First-principles data

ScGaAlN3 [I4mm]; PET-OMAD-S (machine-learned potential); lowest optical phonon at the zone centre (negative if imaginary): 146.4 cm⁻¹
Sr2CoN2O8 [C2/m]; MACE-MPA-0 (machine-learned potential); lowest optical phonon at the zone centre (negative if imaginary): 45.25 cm⁻¹
YSc3O8 [Cm], +1.6% biaxial strain in the (010) plane; DFT (PBEsol); lowest optical phonon at the zone centre (negative if imaginary): 142.7 cm⁻¹; mean electronic relative permittivity: 4.742; long-wavelength refractive index (mean over directions): 2.178
BaAu3Si [I4mm]; SevenNet-l3i5 (machine-learned potential); lowest optical phonon at the zone centre (negative if imaginary): 22.85 cm⁻¹